DFT results

compound & symmetry & theory & remark & result \\
\hline
cubic Li4Hf3TiRh4Pb4 & P-43m & MACE-MPA-0+D3(BJ) (machine-learned potential) & - & K_0 151 GPa \\
triclinic C12H12Br2N2Zn & P-1 & r2SCAN+rVV10 & - & electron mass 17° off the [111] direction 4.2 mₑ; m_e* at 28° from a 6.8 mₑ; electron mass 17° off the [1−11] direction 15 mₑ \\
triclinic LiNpO2(PO4) & P-1 & DFT-r2SCAN & - & cell volume per atom 13.4 A^3/atom \\
tetragonal NaAcPb2Se4 & I-4m2 & TASK & - & computed VBM–CBM gap 1.98 eV \\
Pt & I4/mmm & DFT-r2SCAN & - & R(450 nm) 69 %; R(550 nm) 74 %; R(633 nm) 75 %; R(650 nm) 76 % \\
CsAgCrCl6 & C2 & DFT-HSE06 & - & computed smallest direct gap 1.61 eV \\
tetragonal AgAlTe2 (110)/cubic AlSb (110) junction & - & DFT-HSE06 & not checked against measurements & VBO (AgAlTe2 − AlSb) -0.51 eV; CBO (AgAlTe2 − AlSb) -0.11 eV \\
tetragonal YAu2Zn2 & I4/mmm & DFT-r2SCAN & - & cell volume per atom 19.2 A^3/atom \\